Calculated properties

When ordered InP0.6Sb0.4 (space group Imm2, no. 44) ((001) biaxial strain, ε∥ = +4.5%, ε⊥ = 0) is calculated with r²SCAN, the average distance from each atom to its closest neighbor is 2.676 Å, the shortest In nearest-neighbour distance is 2.626 Å and the maximum first-shell bond length around indium is 2.931 Å. When PtLa4PS2 (space group P2/m, no. 10) is calculated with r²SCAN+rVV10, the unscreened free-electron (Drude) plasma energy is 2.25 eV, the smallest principal Drude plasma energy ħω_p is 1.75 eV, the ħω of the lowest plasmon is 11.76 eV, the solar absorptance of an opaque sample is 63 %, the luminous transmittance of a 10 nm thick film is 66 % and the width of the hyperbolic frequency range is 0.00 eV. We ran r²SCAN on ScRa2O3F (space group I4mm, no. 107) (temperature: 300 K) and found that its cubic-to-harmonic force ratio in percent at classical thermal displacements is 15, its 100 × τ_4ph⁻¹/τ_total⁻¹ for heat-carrying modes is 9 and its off-diagonal contribution to lattice thermal conductivity in percent is 5. When Ga4SrO7 (space group C2/c, no. 15) is calculated with r²SCAN, the isochoric specific heat capacity (298 K) is 0.471 kJ/(kg K). When MgBi2Te4 (space group R-3m, no. 166) is calculated with r²SCAN+rVV10, the E above hull is 9 meV per atom, the cohesive energy per atom is 2.89 eV/atom, the mass density is 6.94 g/cm3 and the SOC-corrected formation energy is -0.417 eV/atom. When Ba5Si2Te (space group I4/mcm, no. 140) is calculated with r²SCAN, the average Ba Bader charge is 1.02 e, the average Si Bader charge is -1.73 e and the average Te Bader charge is -1.56 e. When Tl2MgUTe4 (space group P2/m) is calculated with HSE06, the calculated Eg^dir is 1.29 eV. When Ag2Ni3Y (space group P6/mmm, no. 191) is calculated with r²SCAN, the lowest q = 0 optical phonon frequency ν_opt (minus sign if imaginary) is -65.73 cm⁻¹. We ran r²SCAN+rVV10 on CsTlPdCl4 (space group Pmmm) and found that its E above hull is 26 meV per atom, its cohesive energy per atom is 3.18 eV/atom, its mass density is 4.24 g/cm3 and its SOC-corrected formation energy is -1.323 eV/atom. We ran r²SCAN on KLiPO3F·H2O (space group P21/c) (at 300 K) and found that its lattice thermal conductivity (kL) is 1.1 W/m·K, its isotopically pure lattice thermal conductivity is 1.1 W/m·K, its phonon thermal conductivity for a grain size of 100 nm is 1.1 W/m·K, its lattice thermal diffusivity is 0.52 mm²/s and its constant-volume heat capacity is 2.21 MJ/(m³ K). When a Zn3Au2Na(10-10) slab (space group P6/mmm, no. 191) is calculated with RPBE (remark: relaxed again to a volume 10% larger than its try's), the RPBE adsorption energy of C is 3.89 eV. When WTa15 (space group Pm-3m, no. 221) is calculated with r²SCAN, the 5d-projected local density of states at the Fermi level per eV per tantalum atom is 1.03 and the 5d-projected local density of states at the Fermi level per eV per tungsten atom is 0.73.